amorphous Ta$_{0.5}$Ti$_{0.22}$Ge$_{0.2}$Nb$_{0.08}$O$_{2.29}$ by r²SCAN+rVV10 (remark: a learned potential made the glass) => κ$_{min}$ (Cahill-Pohl, 300 K) 0.77 W/(m·K), Cahill-Pohl lower limit to the thermal conductivity at high T 0.83 W/(m·K), v$_L$ 4.07 km s⁻¹, transverse acoustic velocity 2.27 km s⁻¹
amorphous Ga$_{0.27}$Ge$_{0.05}$Se$_{0.68}$ by r²SCAN+rVV10 (remark: a learned potential made the glass; its conductivities tend to be high) => κ$_{min}$ (Cahill-Pohl, 300 K) 0.33 W/(m·K), Cahill-Pohl lower limit to the thermal conductivity at high T 0.34 W/(m·K), v$_L$ 2.61 km s⁻¹, transverse acoustic velocity 1.48 km s⁻¹
amorphous Ge17In12Ag5Te66 by r²SCAN+rVV10 (remark: a learned potential made the glass; its conductivities tend to be high) => κ$_{min}$ (Cahill-Pohl, 300 K) 0.27 W/(m·K), Cahill-Pohl lower limit to the thermal conductivity at high T 0.27 W/(m·K), v$_L$ 2.42 km s⁻¹, transverse acoustic velocity 1.29 km s⁻¹
amorphous Ta54Zr46 oxide by r²SCAN+rVV10 (remark: a learned potential made the glass) => κ$_{min}$ (Cahill-Pohl, 300 K) 0.90 W/(m·K), Cahill-Pohl lower limit to the thermal conductivity at high T 1.0 W/(m·K), v$_L$ 4.72 km s⁻¹, transverse acoustic velocity 2.54 km s⁻¹
amorphous Si–C (42 at.% Si and 58 at.% C, ρ = 2.608 g/cm³) by r²SCAN+rVV10 (remark: a learned potential made the glass) => κ$_{min}$ (Cahill-Pohl, 300 K) 1.6 W/(m·K), Cahill-Pohl lower limit to the thermal conductivity at high T 2.4 W/(m·K), v$_L$ 10.2 km s⁻¹, transverse acoustic velocity 6.31 km s⁻¹
amorphous Sn$_{0.07}$Sb$_{0.55}$Se$_{0.38}$ by r²SCAN+rVV10 (remark: a learned potential made the glass; its conductivities tend to be high) => κ$_{min}$ (Cahill-Pohl, 300 K) 0.29 W/(m·K), Cahill-Pohl lower limit to the thermal conductivity at high T 0.29 W/(m·K), v$_L$ 2.48 km s⁻¹, transverse acoustic velocity 1.34 km s⁻¹
amorphous Al$_{0.6}$Hf$_{0.31}$Ta$_{0.09}$O$_{1.745}$ by r²SCAN+rVV10 (remark: a learned potential made the glass) => κ$_{min}$ (Cahill-Pohl, 300 K) 1.1 W/(m·K), Cahill-Pohl lower limit to the thermal conductivity at high T 1.3 W/(m·K), v$_L$ 5.70 km s⁻¹, transverse acoustic velocity 3.07 km s⁻¹
amorphous Si50Hf27Al23 oxynitride with 50% N by r²SCAN+rVV10 (remark: a learned potential made the glass) => κ$_{min}$ (Cahill-Pohl, 300 K) 1.2 W/(m·K), Cahill-Pohl lower limit to the thermal conductivity at high T 1.4 W/(m·K), v$_L$ 6.29 km s⁻¹, transverse acoustic velocity 3.52 km s⁻¹